Calculations on GaAlB3N5 in R3m (at a pressure of 20 GPa) with HSE06+BSE yield a lowest direct exciton binding energy of 0.548 eV, an E_opt (first bright exciton) of 4.115 eV and a RI at 589 nm (incl. excitons) of 2.164.
With HSE06+BSE, we obtain for LaLuO3 in Pnma (remark: doubtful) a lowest direct exciton binding energy of 0.677 eV, an E_opt (first bright exciton) of 5.718 eV and a RI at 589 nm (incl. excitons) of 2.022.
With HSE06+BSE, we obtain for C6H11NO5 in P1 a lowest direct exciton binding energy of 3.183 eV and a RI at 589 nm (incl. excitons) of 1.658.
With HSE06+BSE, we obtain for Fr2NaGaF6 in Fm-3m a lowest direct exciton binding energy of 1.365 eV, an E_opt (first bright exciton) of 6.619 eV and a RI at 589 nm (incl. excitons) of 1.621.